Simulation summary

In₃AlSb₄ in No. 156; DFT (r2SCAN); unit cell volume 269.6 Å³; number of formula units Z 1
Ba2BiCoO5 in Ima2; r²SCAN+U; conventional cell volume 605.5 Å³; number of formula units Z 4; volume per atom 16.82 Å³
KCoPdF₆ in No. 10; r²SCAN+U; unit cell volume (9 atoms) 131.9 Å³
CuMgZnF₆ in No. 102; DFT (r2SCAN); cell volume V 200.9 Å³; number of atoms in the cell 18
Pd₅InSe in No. 123; DFT (PBEsol); volume of the unit cell 112.8 Å³; number of atoms in the cell 7
L12 ZrRh₃ in No. 221; optB88-vdW; unit cell volume 61.84 Å³; number of formula units Z 1
RbV3O8 in P21/m; DFT (r2SCAN); conventional cell volume (Z = 2) 332.4 Å³
TiTaGe₂ in No. 166; DFT (r2SCAN); volume of the unit cell (hexagonal axes, 12 atoms) 210.6 Å³; volume per atom 17.55 Å³